(025) Sc₄CaO₆ surface (Cmcm, orthorhombic) by r²SCAN → E_surf 1.2 J m⁻²
MgGa2Te4 (I-4), (102) surface by r2SCAN+rVV10 → E_surf 0.5 J m⁻²
(101̄1) AlGa₂Rh₄Y surface (R3̄m, rhombohedral), terminated by half a layer of Y over Rh by r²SCAN → E_surf 2.0 J m⁻²
(101̄0) BiInSe₂ surface (R3̄m, rhombohedral), 11.0 Å slab by optB86b-vdW (remark: doubtful: it includes the strain energy of another functional's geometry) → E_surf 0.5 J m⁻²
antiperovskite Mn3InN (Pm-3m), (100) surface by r²SCAN → E_surf 1.0 J m⁻²
LiNbO3-type MgTiO3 (R3c), (11-20) surface, 10.1 Å film by r2SCAN+D3(BJ) → E_surf 1.8 J m⁻²
(112̄0) Al₃IrNb₂ surface (P6₃/mmc, hexagonal) by GGA-PBEsol → E_surf 2.2 J m⁻²
(112̄0) SnVO₂ surface (R3̄m, rhombohedral), 7.6 Å slab by GGA-PBEsol (remark: doubtful) → E_surf 0.6 J m⁻²